Calculated properties

formula, space group, theory, remark, net magnetic moment [μB per formula unit]
GeNa2Zn, Cmcm, DFT-r2SCAN, -, 0.00
CaGaO2Cl, C2/m, DFT-r2SCAN, -, 0.00
Sc17Mo3TcO35F, P1, DFT-r2SCAN, the magnetic order is undecided, 3.00
CaCo2As2, I4/mmm, HSE03, -, 1.80
AlCuLa2, P2_1/m, DFT-r2SCAN, -, 0.00
GaTi3, Fm-3m, DFT-PBEsol, another spin order may be lower, 1.38
Ni2Pd4Pt3, Fmm2, DFT-PBEsol, another spin order may be lower, 3.37
ThPt3, Pm-3m, DFT-PBE, -, 0.00
CaO2, I4/mmm, DFT-r2SCAN, -, 0.00
FeF3, Pnma, r2SCAN+U, -, 0.00
AlCaI3Te, P2_1/m, r2SCAN+rVV10, -, 0.00
Co3Pd, P-6m2, DFT-PBEsol, -, 5.51
GdSF (gadolinium fluorosulfide), P4/nmm, r2SCAN+SOC, other calculations of this phase find no net moment, 6.98
PrBi2O4Cl, P4/mmm, DFT-PBEsol, other calculations of this phase find no net moment, 1.81
UFeAl, P-62m, DFT-PBEsol, -, 0.61
Au3Mn, P6_3/mmc, DFT-r2SCAN, -, 0.00
CrSn4Ti2, P-1, DFT-r2SCAN, -, 0.00
LiPa2Rb3Te6, C2/m, r2SCAN+rVV10, -, 0.00
Li4V3Cr5O16, Cm, PBE+U, another spin order may be lower, 17.00
F4HfSr, I4/mcm, DFT-r2SCAN, -, 0.03
IrMn2RuSi2Ti2, P-4m2, DFT-r2SCAN, -, 0.92
Cu2ScSi2, I4/mmm, DFT (LDA), -, 0.00
RbTl3Br4, Pm-3m, r2SCAN+rVV10, -, 0.00
Cl3MoS, C2/c, r2SCAN+U+rVV10, -, 0.00
Ag(IO3)2, P21, DFT-r2SCAN, -, 0.00
beta-barium tetraborate, -, DFT-r2SCAN, -, 0.00
γ-tellurium dioxide, -, DFT-r2SCAN, -, 0.00
Al4La3O7, I4/mmm, DFT-r2SCAN, -, 0.00
Au3MnS4, I-42m, DFT-PBEsol, another spin order may be lower, 2.04
MnSeTeZn, R3m, r2SCAN+rVV10, -, 0.00
CoNiRu2, Pmmm, DFT-PBEsol, another spin order may be lower, 1.26
LuS4SbTl2, R-3m, DFT-r2SCAN, -, 0.00